CuCoTi6 (space group I4/mmm) by SevenNet-l3i5 (machine-learned potential) => volume of the unit cell 248.5 Å³, number of atoms in the cell 16
CdPb4TeSe4 (space group I4/m) by r²SCAN => cell volume (Z = 2) 586.3 Å³, volume per atom 29.32 Å³